Within AM05, LaCuOS (P4/nmm) is found to have a conventional cell volume (Z = 2) of 130.3 Å³ and a volume per atom of 16.29 Å³.
AuBi₂Sb (R3̄m) was studied in SevenNet-l3i5 (machine-learned potential), where its volume of the conventional unit cell (hexagonal axes) equals 350.2 Å³, its number of atoms in the cell equals 12 and its volume per atom equals 29.18 Å³.